According to r²SCAN, ScHfAg2Sn2 [#156] has an E_above_hull of 78 meV/atom, a cohesive energy of 4.08 eV/atom, a DOS at the Fermi level of 0.38 per eV per atom, a γ_band of 5.34 mJ/(mol K²), a ρ_calc of 8.96 g cm⁻³ and a ΔH_f (incl. SOC) of -0.302 eV/atom.

At the r²SCAN level, Sr2Au3Zn5 [#115] shows an E_above_hull of 87 meV/atom, a cohesive energy of 2.54 eV/atom, a DOS at the Fermi level of 0.40 per eV per atom, a γ_band of 9.5 mJ/(mol K²), a ρ_calc of 8.66 g cm⁻³ and a ΔH_f (incl. SOC) of -0.415 eV/atom.

According to r²SCAN, CaRhPtAl5 [Imm2] has an E_above_hull of 89 meV/atom, a cohesive energy of 4.68 eV/atom, a DOS at the Fermi level of 0.41 per eV per atom, a γ_band of 7.76 mJ/(mol K²), a ρ_calc of 5.45 g cm⁻³ and a ΔH_f (incl. SOC) of -0.783 eV/atom.

According to r²SCAN, Sc3NiPt2In3 [P-62m] has an E_above_hull of 0.0 meV/atom, a cohesive energy of 4.83 eV/atom, a DOS at the Fermi level of 0.74 per eV per atom, a γ_band of 15.57 mJ/(mol K²), a ρ_calc of 9.19 g cm⁻³ and a ΔH_f (incl. SOC) of -0.901 eV/atom.

According to r²SCAN, Fe3NiSi [#198] has an E_above_hull of 4 meV/atom, a cohesive energy of 4.92 eV/atom, a DOS at the Fermi level of 0.71 per eV per atom, a γ_band of 8.40 mJ/(mol K²) and a ρ_calc of 7.31 g cm⁻³.

According to r²SCAN, MgZn2-type HoRe2 (remark: 4f levels left out) has an E_above_hull of 0.0 meV/atom, a DOS at the Fermi level of 0.71 per eV per atom, a γ_band of 4.98 mJ/(mol K²), a ρ_calc of 16.22 g cm⁻³ and a ΔH_f (incl. SOC) of -0.304 eV/atom.

According to r²SCAN, Fe7Ge3 [#12] has an E_above_hull of 61 meV/atom, a cohesive energy of 4.44 eV/atom, a DOS at the Fermi level of 0.51 per eV per atom, a γ_band of 12.0 mJ/(mol K²) and a ρ_calc of 8.05 g cm⁻³.

At the r²SCAN level, MnTiN2 [#62] shows an E_above_hull of 1 meV/atom, a cohesive energy of 5.64 eV/atom, a DOS at the Fermi level of 0.26 per eV per atom, a γ_band of 2.44 mJ/(mol K²) and a ρ_calc of 4.90 g cm⁻³.

According to r²SCAN, EuMnOsP2 [#119] has an E_above_hull of 51 meV/atom, a cohesive energy of 4.91 eV/atom, a DOS at the Fermi level of 0.53 per eV per atom, a γ_band of 6.30 mJ/(mol K²), a ρ_calc of 8.76 g cm⁻³ and a ΔH_f (incl. SOC) of -0.850 eV/atom.

At the r²SCAN level, AgAu6Zn2 [#189] shows an E_above_hull of 42 meV/atom, a cohesive energy of 3.03 eV/atom, a DOS at the Fermi level of 0.25 per eV per atom, a γ_band of 5.31 mJ/(mol K²), a ρ_calc of 15.65 g cm⁻³ and a ΔH_f (incl. SOC) of -0.106 eV/atom.

According to r²SCAN, Ca8RhPd2 [#8] has an E_above_hull of 78 meV/atom, a cohesive energy of 3.10 eV/atom, a DOS at the Fermi level of 0.54 per eV per atom, a γ_band of 14.0 mJ/(mol K²) and a ρ_calc of 3.14 g cm⁻³.

At the r²SCAN level, Y5Al4 [#12] shows an E_above_hull of 20 meV/atom, a cohesive energy of 4.30 eV/atom, a DOS at the Fermi level of 0.51 per eV per atom, a γ_band of 10.80 mJ/(mol K²) and a ρ_calc of 3.89 g cm⁻³.

At the r²SCAN level, PdInGa4 [#140] shows an E_above_hull of 68 meV/atom, a cohesive energy of 3.15 eV/atom, a DOS at the Fermi level of 0.25 per eV per atom, a γ_band of 3.60 mJ/(mol K²) and a ρ_calc of 7.46 g cm⁻³.

According to r²SCAN, LaCo2B2 [I4/mmm] has an E_above_hull of 0.0 meV/atom, a cohesive energy of 5.59 eV/atom, a DOS at the Fermi level of 0.40 per eV per atom, a γ_band of 4.75 mJ/(mol K²) and a ρ_calc of 7.01 g cm⁻³.

According to r²SCAN, TiVWMo3 [P21/m] has an E_above_hull of 32 meV/atom, a cohesive energy of 5.81 eV/atom, a DOS at the Fermi level of 0.66 per eV per atom, a γ_band of 9.42 mJ/(mol K²), a ρ_calc of 10.34 g cm⁻³ and a ΔH_f (incl. SOC) of -0.101 eV/atom.

According to r²SCAN, CaAu8 [#139] has an E_above_hull of 71 meV/atom, a cohesive energy of 3.50 eV/atom, a DOS at the Fermi level of 0.33 per eV per atom, a γ_band of 7.02 mJ/(mol K²), a ρ_calc of 16.23 g cm⁻³ and a ΔH_f (incl. SOC) of -0.227 eV/atom.